Crystal  Symmetry  Method  Result
Fe$_6$Ga$_2$B  #164  r²SCAN with spin-orbit coupling in second variation  orbital moment of the most magnetic atom in r2SCAN 0.051 μB
Pd$_3$Pt$_4$Al  #139  r2SCAN  net spin moment (with spin-orbit coupling) 0.00 μB per formula unit